[r2SCAN+rVV10] Im-3m W(110) on R-3m Bi(0001), fit 3: work of separation = 1.45 J/m², shortest distance across = 2.78 Å, contact potential = 0.820 eV